[DFT (r2SCAN)] ordered Sc0.5Ga0.5N in P3m1: density = 5.06 g/cm³, energy above competing phases = 191 meV/atom, cohesive energy = 5.34 eV/atom